{"compound": "Sr11In3Ga4", "space_group": "Fm-3m", "method": "DFT-r2SCAN", "distance to the convex hull [meV atom⁻¹]": 5, "cohesive energy Ec [eV atom⁻¹]": 2.57, "DOS at the Fermi level [per eV per atom]": 0.33, "bare linear specific-heat coefficient γb [mJ/(mol K²)]": 13.9, "density [g cm⁻³]": 4.03}
{"compound": "amorphous As47Ge13Se40", "method": "r2SCAN+rVV10", "remark": "a learned potential made the glass", "lattice vibrational entropy at 300 K [k_B per atom]": 4.75, "zero-point energy per atom [meV atom⁻¹]": 27.9}
{"compound": "BiLa2O2PPd2", "space_group": "P4mm", "method": "PBEsol+DMFT", "Sommerfeld constant [mJ/(mol K²)]": 8.664}
{"compound": "ZnSe (zinc selenide)", "method": "DFT-PBEsol", "coefficient of linear expansion at 300 K averaged over the three principal axes [ppm/°C]": 6.971, "mode-averaged Grüneisen parameter at T = 300 K": 0.783, "molar heat capacity at constant pressure and 300 K [J/(mol K)]": 47.50, "S_298.15 [J/(mol K)]": 72.46, "lab value": "linear thermal expansion coefficient = 7.7 10⁻⁶/K, Grüneisen parameter = 0 (zincblende, low-temperature limit, from thermal expansion), heat capacity = 49 J/(mol K) (polycrystal, CVD), standard entropy = 16.8 cal/(mol K) (298 K)"}
{"compound": "CdCu2GeSe4", "space_group": "Pmn2_1", "method": "DFT-r2SCAN", "isochoric molar heat capacity at 50 K [J/(mol K)]": 76.0, "isochoric molar heat capacity at 100 K [J/(mol K)]": 139.2, "isochoric molar heat capacity at 200 K [J/(mol K)]": 180.0, "isochoric molar heat capacity at 298 K [J/(mol K)]": 190.4, "isochoric molar heat capacity at 600 K [J/(mol K)]": 196.8, "isochoric molar heat capacity at 1000 K [J/(mol K)]": 198.4}
{"compound": "Rh2MnSi", "space_group": "P4/mmm", "method": "DFT-r2SCAN", "distance to the convex hull [meV atom⁻¹]": 0.0, "cohesive energy Ec [eV atom⁻¹]": 5.44, "DOS at the Fermi level [per eV per atom]": 0.19, "bare linear specific-heat coefficient γb [mJ/(mol K²)]": 1.80, "density [g cm⁻³]": 8.99}
{"compound": "intermetallic ZnGa14Al", "space_group": "P4/mmm", "method": "DFT-r2SCAN", "distance to the convex hull [meV atom⁻¹]": 132, "cohesive energy Ec [eV atom⁻¹]": 2.67, "DOS at the Fermi level [per eV per atom]": 0.34, "bare linear specific-heat coefficient γb [mJ/(mol K²)]": 12.6, "density [g cm⁻³]": 6.36}
{"compound": "intermetallic Rh5Pt7", "space_group": "C2/m", "method": "DFT-r2SCAN", "distance to the convex hull [meV atom⁻¹]": 3, "cohesive energy Ec [eV atom⁻¹]": 5.61, "DOS at the Fermi level [per eV per atom]": 1.54, "bare linear specific-heat coefficient γb [mJ/(mol K²)]": 43.4, "density [g cm⁻³]": 17.67, "formation energy E_f calculated with spin–orbit coupling (SOC) [eV atom⁻¹]": -0.030}
{"compound": "intermetallic BaRh3Sn2", "space_group": "P6/mmm", "method": "PBEsol+DMFT", "Sommerfeld constant [mJ/(mol K²)]": 5.748}
{"compound": "Pu2PCl2", "space_group": "R-3m", "method": "r2SCAN+rVV10", "distance to the convex hull [meV atom⁻¹]": 45, "cohesive energy Ec [eV atom⁻¹]": 4.70, "DOS at the Fermi level [per eV per atom]": 0.53, "bare linear specific-heat coefficient γb [mJ/(mol K²)]": 6.20, "density [g cm⁻³]": 7.41, "formation energy E_f calculated with spin–orbit coupling (SOC) [eV atom⁻¹]": -1.938}
{"compound": "BIrNSr", "space_group": "P4/nmm", "method": "DFT-r2SCAN", "distance to the convex hull [meV atom⁻¹]": 75, "cohesive energy Ec [eV atom⁻¹]": 5.86, "DOS at the Fermi level [per eV per atom]": 0.38, "bare linear specific-heat coefficient γb [mJ/(mol K²)]": 3.56, "density [g cm⁻³]": 8.82, "formation energy E_f calculated with spin–orbit coupling (SOC) [eV atom⁻¹]": -0.881}
{"compound": "intermetallic TiAg", "space_group": "Pmma", "method": "PBEsol+DMFT", "Sommerfeld constant [mJ/(mol K²)]": 13.370}
{"compound": "SrPd2Ge2 (strontium palladium germanide)", "space_group": "I4/mmm", "method": "DFT-r2SCAN", "isochoric molar heat capacity at 50 K [J/(mol K)]": 52.5, "isochoric molar heat capacity at 100 K [J/(mol K)]": 94.0, "isochoric molar heat capacity at 200 K [J/(mol K)]": 115.5, "isochoric molar heat capacity at 298 K [J/(mol K)]": 120.5, "isochoric molar heat capacity at 600 K [J/(mol K)]": 123.5, "isochoric molar heat capacity at 1000 K [J/(mol K)]": 124.5}
{"compound": "B0.554N0.446:H glass (8 at.% H, 2.849 g/cm3)", "method": "r2SCAN+rVV10", "remark": "a learned potential made the glass", "lattice vibrational entropy at 300 K [k_B per atom]": 0.636, "zero-point energy per atom [meV atom⁻¹]": 158}
{"compound": "Fe7Ge4", "space_group": "Cmcm", "method": "DFT-r2SCAN", "distance to the convex hull [meV atom⁻¹]": 92, "cohesive energy Ec [eV atom⁻¹]": 4.35, "DOS at the Fermi level [per eV per atom]": 0.54, "bare linear specific-heat coefficient γb [mJ/(mol K²)]": 14.0, "density [g cm⁻³]": 7.98}
{"compound": "ordered In0.5Al1.5Ru", "space_group": "P4/mmm", "method": "PBEsol+DMFT", "Sommerfeld constant [mJ/(mol K²)]": 2.274}